| crystal | space group | case | functional | calculated energy band gap [eV] | observed |
|---|---|---|---|---|---|
| PdNa2Se2 | Immm, #71 | - | hybrid DFT (HSE06) | 1.06 | - |
| MgGa2SiN4 | I-42m | - | r2SCAN0 | 5.24 | - |
| P2TeS2 | C2/m, #12 | - | hybrid DFT (HSE06) | 1.18 | - |
| GaHgCsF6 | P312, #149 | applied [11-20]–[1-100] shear of +4.5% | hybrid DFT (HSE06) | 5.16 | - |
| (110) CuCa3N2O surface | P4/mmm, #123 | 12.3 Å thick film | HISS | 0.00 | - |
| Sn2MgSe4 | C2, #5 | - | hybrid DFT (HSE06) | 1.27 | - |
| InCuS2 | P-4m2, #115 | fixed CuInSe2 cell | DFT (r2SCAN) | 0.00 | unstrained InCuS2 (chalcopyrite, I-42d): band gap 1.43 eV |
| NiMn0.5Rh0.5F6 | R-3, #148 | disordered solid solution | hybrid DFT (HSE06) | 2.16 | - |
| wurtzite ZnO | - | applied [1-100]–[11-20] shear of +1.5% | WC | 0.68 | unstrained ZnO (P63mc): band gap 3.3 eV (298 K) |
| monoclinic L-histidine (C6H9N3O2) | - | - | hybrid DFT (HSE06) | 5.62 | - |
| IrAg2RbBr8 | P-1, #2 | - | hybrid DFT (HSE06) | 0.00 | - |
| TiVW6 | P4/mmm | - | AM05 | 0.00 | - |
| SrCu2GeS4 | C2 | - | hybrid DFT (HSE06) | 2.07 | SrCu2GeS4 (trigonal): band gap 2.8 eV |
| Eu3S4 | I-43d | - | AM05 | 0.00 | optical gap 1.7 eV (Th3P4 type, optical absorption edge) |
| Zn2Pb3Se2Te3 | Immm, #71 | - | hybrid DFT (HSE06) | 0.38 | - |
| Ge3Sb4 | Fd-3m, #227 | - | HISS | 0.00 | - |
| Sc5C3N | P63mc, #186 | applied [0001]–[1-100] shear of +4.5% | DFT (r2SCAN) | 0.20 | - |
| In2Sc3YN6 | P3m1, #156 | - | r2SCAN+D3(BJ)-ATM+SOC | 0.90 | - |
| MgAuCsTe2 | Cmme, #67 | - | EV93 | 2.63 | - |
| MnRh2Se6 | C2/m, #12 | - | vdW-DF-C09 | 0.00 | - |
| BiPt2BaAs | P21/m, #11 | - | hybrid DFT (HSE06) | 0.00 | - |
| PdMgBi2O6 | P21/c, #14 | - | hybrid DFT (HSE06) | 2.13 | - |
| Li0.5Ag0.5TaO3 | R3c, #161 | disordered solid solution | hybrid DFT (HSE06) | 3.92 | - |
| TiLi2S3 | C2/m, #12 | - | hybrid DFT (HSE06) | 1.63 | - |
| CuTlLiF6 | P-31c, #163 | - | hybrid DFT (HSE06) | 3.24 | - |
| BaRh2B2 | I4/mmm | (101) surface, 11.0 Å film | DFT (PBEsol) | 0.00 | - |
| SrV2O9P2 | Pnma, #62 | - | r2SCAN+U | 0.92 | - |
| SnZrSr2O6 | P4/mmm, #123 | - | MS1 | 3.24 | - |
| V2OF5 | Pc | - | r2SCAN+U | 1.24 | - |
| VMg3O4 | P2/c, #13 | under biaxial strain of -1.2% in the (100) plane | r2SCAN0 | 4.86 | - |
| Ga2CoTeO8 | Cmmm, #65 | - | hybrid DFT (HSE06) | 2.40 | - |
| (100) PtCoFe surface | I4mm, #107 | 4.0 Å thick film | hybrid DFT (HSE06) | 0.00 | - |